Computed values

crystal  symmetry  case  method  result
beta-BiTaO<sub>4</sub>  -  palladium substituting for tantalum (site 1 of 2), site fraction 1/4  r2SCAN+D3(BJ)-ATM  net spin moment of the cell 1 μB; largest spin moment on one atom 0.246 μB
Al<sub>6</sub>As<sub>5</sub>Sb  P-4m2, no. 115  -  B3PW91  calculated smallest direct gap 2.208 eV
NaGdCu6O8  Pm-3  -  r2SCAN+U  shear modulus 56 GPa; Young's modulus 151 GPa
LaMnAgGe<sub>2</sub>  I-4m2, no. 119  -  DFT-r2SCAN  resistivity times mean free path along worst axis 27.1 ×10⁻¹⁶ Ω m²; spin polarisation of current 42 %